Simulation summary

Within DFT-r2SCAN, intermetallic Y2Ni2Ga (Immm, #71) is found to have a vibrational entropy at 50 K of 19.0 J/(mol K), a vibrational entropy at 100 K of 66.5 J/(mol K), a vibrational entropy at 200 K of 139.0 J/(mol K), a vibrational entropy at 298 K of 186.0 J/(mol K), a vibrational entropy at 600 K of 271.5 J/(mol K) and a vibrational entropy at 1000 K of 335.0 J/(mol K).
LiEu2(CN2)Br3 (Fd-3m, #227) was studied in DFT-r2SCAN, where its vibrational entropy at 50 K equals 54.9 J/(mol K), its vibrational entropy at 100 K equals 132.3 J/(mol K), its vibrational entropy at 200 K equals 241.2 J/(mol K), its vibrational entropy at 298 K equals 315.0 J/(mol K), its vibrational entropy at 600 K equals 454.5 J/(mol K) and its vibrational entropy at 1000 K equals 562.5 J/(mol K).
Within r2SCAN+U, the cobalt palladium fluoride CoPdF6 (R-3, #148) is found to have a vibrational entropy at 50 K of 11.2 J/(mol K), a vibrational entropy at 100 K of 44.0 J/(mol K), a vibrational entropy at 200 K of 116.8 J/(mol K), a vibrational entropy at 298 K of 176.8 J/(mol K), a vibrational entropy at 600 K of 300.8 J/(mol K) and a vibrational entropy at 1000 K of 400.0 J/(mol K).
Within r2SCAN+rVV10, α-TiNI (Pmmn) is found to have a vibrational entropy at 50 K of 11.4 J/(mol K), a vibrational entropy at 100 K of 28.8 J/(mol K), a vibrational entropy at 200 K of 58.5 J/(mol K), a vibrational entropy at 298 K of 81.3 J/(mol K), a vibrational entropy at 600 K of 128.1 J/(mol K) and a vibrational entropy at 1000 K of 165.0 J/(mol K).